Formula  Space group  System  Method  Remark  Net magnetic moment [μB per atom]
CsHoO2  P63/mmc, no. 194  -  r²SCAN  4f moments left out  0.00
SrMoF6  I4/m, no. 87  ε = +2% along [110], all other strain components zero  PBEsol  -  0.25
rutile VO2  P42/mnm, no. 136  -  v2-sregTM  -  0.33
IrNi5  Cmmm  -1.5% biaxial strain in the (010) plane  HSE06  doubtful: the cell isn't fully relaxed  0.91
Ba3Co2Sn7  Cmmm  -  r²SCAN  -  0.00
Ni2ZrGe  P63/mmc, no. 194  -  r²SCAN  -  0.07
Y2Sc3PuS6  C2/m  -  r²SCAN  -  0.46
Ti2ON  I41/amd, no. 141  -  r²SCAN  -  0.00
tetragonal double perovskite Sr2FeNbO6  -  -  r²SCAN  not the ground state  0.50
Pd12Pt3Cu  P4/mmm  -  r²SCAN  -  0.35
VP2O7  Fdd2  -  r²SCAN+U  -  0.00
PO2  Pnma, no. 62  -  r²SCAN+rVV10  -  0.00
CdIn4As4Se  R3m, no. 160  -  r²SCAN+rVV10  -  0.00
Fe3Ni4Ge  P4/mmm  at 8 GPa  PBEsol  -  1.13
Ga5As5H5I2BrCl2  P3m1  -  HSE06+D3  -  0.00
CrVSe3  P21/m, no. 11  -  r²SCAN  -  0.00
Mn23B2C4  Imm2, no. 44  -  r²SCAN  -  0.02
CeAu4Zn2  I4/mmm, no. 139  (100)-oriented surface, d_slab = 3.5 Å  PBEsol  -  0.16
MnCo7  P-6m2  -  PBEsol  doubtful  0.79
K2TeBr2Cl4  P21/c  -  r²SCAN+rVV10  -  0.00
Zr2CuGa3  P63/mmc  -  r²SCAN  -  0.20
MnNiF6  R-3, no. 148  (11-20)-oriented surface, d_slab = 4.9 Å  HSE06  -  0.62
Yb3TaO6  C2/m, no. 12  -  r²SCAN  -  0.10
Sr3LaCr2O8  Amm2, no. 38  -  r²SCAN+U  -  0.00